Calculated properties

We ran r2SCAN on a dilute Cu solute in Ru7IrO16 (Immm) (remark: it replaces Ru) and found that its solution enthalpy at the solid solubility limit is 0.72 eV, its volume change is -1.2 Å³ per solute atom and its magnetic moment of the solute atom is -0.5 μB. We ran r2SCAN on a dilute Si solute in La$_5$Ru$_3$Al$_2$ (I2$_1$3, #199) (remark: it replaces Al) and found that its solution enthalpy at the solid solubility limit is 0.17 eV and its volume change is -4.2 Å³ per solute atom. We ran r2SCAN on a dilute Sn solute in B20 iron germanide (P2$_1$3, #198) (remark: it replaces Ge) and found that its solution enthalpy at the solid solubility limit is 0.81 eV and its volume change is 9.1 Å³ per solute atom. When a dilute Rh solute in CoNi$_3$Si$_4$ (P2$_1$/m, #11) is calculated with r2SCAN (remark: it replaces Co), the solution enthalpy at the solid solubility limit is 0.05 eV and the volume change is 5.4 Å³ per solute atom. We ran r2SCAN+rVV10 on a dilute Ir solute in Pt$_2$Te$_3$ (R$\bar{3}$m, #166) (remark: it replaces Pt) and found that its solution enthalpy at the solid solubility limit is 0.03 eV and its volume change is -2.2 Å³ per solute atom. When a dilute Rh solute in tetragonal tungsten monoboride is calculated with r2SCAN (remark: it replaces W), the solution enthalpy at the solid solubility limit is 0.98 eV and the volume change is -0.3 Å³ per solute atom. When a dilute P solute in C54 titanium disilicide (Fddd, #70) is calculated with r2SCAN (remark: it replaces Si), the solution enthalpy at the solid solubility limit is 0.52 eV and the volume change is -1.6 Å³ per solute atom. We ran r2SCAN on a dilute O-for-B substitution (O$_{B}$) in WFeB (Pnma, #62) and found that its solution enthalpy at the solid solubility limit is 4.21 eV and its volume change is 3.8 Å³ per solute atom. When a dilute Ir solute in Ba2Nb5O9 (P4/mmm) is calculated with r2SCAN (remark: it replaces Nb), the solution enthalpy at the solid solubility limit is 3.65 eV and the volume change is -3.5 Å³ per solute atom. We ran r2SCAN on a dilute P solute in orthorhombic copper germanium selenide (Imm2, #44) (remark: it replaces Se) and found that its solution enthalpy at the solid solubility limit is -0.06 eV and its volume change is -9.2 Å³ per solute atom. When a dilute Au solute in Zr$_5$Sb$_3$S (P6$_3$/mcm, #193) is calculated with r2SCAN (remark: it replaces Sb), the solution enthalpy at the solid solubility limit is 0.32 eV and the volume change is -3.5 Å³ per solute atom. We ran r2SCAN on a dilute Sn solute in Hf$_5$C$_4$N (Immm, #71) (remark: it replaces Hf) and found that its solution enthalpy at the solid solubility limit is 3.78 eV and its volume change is 1.9 Å³ per solute atom. When a dilute Mn solute in L10 CoPt is calculated with r2SCAN (remark: it replaces Co), the solution enthalpy at the solid solubility limit is 0.35 eV, the volume change is 3.4 Å³ per solute atom and the magnetic moment of the solute atom is 3.9 μB. When a dilute Bi solute in hexagonal Sb2Te (P-3m1) is calculated with r2SCAN+rVV10 (remark: it replaces Sb), the solution enthalpy at the solid solubility limit is 0.07 eV and the volume change is 3.9 Å³ per solute atom. When a dilute Fe solute in ScAu (Pm$\bar{3}$m, #221) is calculated with r2SCAN (remark: it replaces Au), the solution enthalpy at the solid solubility limit is 0.57 eV, the volume change is -5.0 Å³ per solute atom and the magnetic moment of the solute atom is 2.3 μB. We ran r2SCAN on a dilute O-for-N substitution (O$_{N}$) in TiVN$_2$ (P4/mmm, #123) and found that its solution enthalpy at the solid solubility limit is 0.09 eV and its volume change is 1.6 Å³ per solute atom. We ran r2SCAN on a dilute Mn solute in La$_5$Ir$_2$ (C2/c, #15) (remark: it replaces Ir) and found that its solution enthalpy at the solid solubility limit is 0.50 eV, its volume change is 5.3 Å³ per solute atom and its magnetic moment of the solute atom is -3.8 μB. We ran r2SCAN on a dilute Sb solute in ZrCu4Ag (F-43m) (remark: it replaces Ag) and found that its solution enthalpy at the solid solubility limit is 0.71 eV and its volume change is 4.8 Å³ per solute atom. We ran r2SCAN on a dilute Cr solute in monoclinic Ni$_4$B$_3$ (remark: it replaces Ni) and found that its solution enthalpy at the solid solubility limit is 0.73 eV, its volume change is 1.3 Å³ per solute atom and its magnetic moment of the solute atom is 1.4 μB. We ran r2SCAN on a dilute Rh solute in B2 ruthenium aluminide (remark: it replaces Ru) and found that its solution enthalpy at the solid solubility limit is 0.05 eV, its volume change is -0.2 Å³ per solute atom and its maximum binding energy between the solute and a neighbouring vacancy is 0.03 eV. We ran r2SCAN on a dilute O solute on N's site in Al3TiN4 (Pm-3m) and found that its solution enthalpy at the solid solubility limit is 1.39 eV and its volume change is 0.7 Å³ per solute atom. We ran r2SCAN on a dilute Al solute in MoRu$_7$ (P$\bar{6}$m2, #187) (remark: it replaces Ru) and found that its solution enthalpy at the solid solubility limit is 0.93 eV and its volume change is 0.7 Å³ per solute atom. When a dilute Co solute in Hf3Al3N (Fd-3m) is calculated with r2SCAN (remark: it replaces Al), the solution enthalpy at the solid solubility limit is -0.90 eV and the volume change is -6.6 Å³ per solute atom. When a dilute B-for-C substitution (B$_{C}$) in H-phase Ti$_2$AlC is calculated with r2SCAN, the solution enthalpy at the solid solubility limit is 0.99 eV, the volume change is 2.4 Å³ per solute atom and the maximum binding energy between the solute and a neighbouring vacancy is 0.10 eV.